r2SCAN gives tetragonal MnNi7Bi2As2 (space group I4/mmm) a density of states at the Fermi energy including spin-orbit interaction of 0.51 per eV per atom.